monoclinic AuZnGa2 (space group P2_1/m) | r²SCAN (remark: metallic, and in good metals electrons carry most of the heat) | Pugh ratio (K/G): 3.85 | v_l: 3.56 km s⁻¹ | transverse elastic wave velocity v_t: 1.56 km s⁻¹ | average sound velocity: 1.77 km s⁻¹ | θ_Debye: 203 K | minimum phonon thermal conductivity: 0.55 W/m·K
titanite-type CaSi2O5 | r²SCAN | Pugh ratio (K/G): 2.37 | v_l: 8.82 km s⁻¹ | transverse elastic wave velocity v_t: 4.58 km s⁻¹ | average sound velocity: 5.13 km s⁻¹ | θ_Debye: 708 K | minimum phonon thermal conductivity: 2.2 W/m·K
tetragonal La4GeSb2 (space group I-42d) | r²SCAN+rVV10 (remark: metallic, and in good metals electrons carry most of the heat) | Pugh ratio (K/G): 1.73 | v_l: 3.67 km s⁻¹ | transverse elastic wave velocity v_t: 2.09 km s⁻¹ | average sound velocity: 2.33 km s⁻¹ | θ_Debye: 219 K | minimum phonon thermal conductivity: 0.44 W/m·K
trigonal NiIrSn2 (space group P-3m1) | r²SCAN (remark: metallic, and in good metals electrons carry most of the heat) | Pugh ratio (K/G): 2.53 | v_l: 4.39 km s⁻¹ | transverse elastic wave velocity v_t: 2.24 km s⁻¹ | average sound velocity: 2.51 km s⁻¹ | θ_Debye: 283 K | minimum phonon thermal conductivity: 0.71 W/m·K
orthorhombic AgN3O4 (space group Pbca) | r²SCAN | Pugh ratio (K/G): 3.17 | v_l: 2.96 km s⁻¹ | transverse elastic wave velocity v_t: 1.39 km s⁻¹ | average sound velocity: 1.57 km s⁻¹ | θ_Debye: 202 K | minimum phonon thermal conductivity: 0.60 W/m·K
monoclinic FeSiB (space group C2/m) | r²SCAN (remark: metallic, and in good metals electrons carry most of the heat) | Pugh ratio (K/G): 1.36 | v_l: 8.95 km s⁻¹ | transverse elastic wave velocity v_t: 5.45 km s⁻¹ | average sound velocity: 6.02 km s⁻¹ | θ_Debye: 832 K | minimum phonon thermal conductivity: 2.4 W/m·K
triclinic C6H14ClGdN10O7 (space group P-1) | r²SCAN+rVV10 | Pugh ratio (K/G): 1.98 | v_l: 3.98 km s⁻¹ | transverse elastic wave velocity v_t: 2.19 km s⁻¹ | average sound velocity: 2.44 km s⁻¹ | θ_Debye: 339 K | minimum phonon thermal conductivity: 1.0 W/m·K
monoclinic Na2CaP2S6·8H2O (space group C2/c) | r²SCAN+rVV10 | Pugh ratio (K/G): 2.47 | v_l: 4.83 km s⁻¹ | transverse elastic wave velocity v_t: 2.48 km s⁻¹ | average sound velocity: 2.78 km s⁻¹ | θ_Debye: 360 K | minimum phonon thermal conductivity: 1.0 W/m·K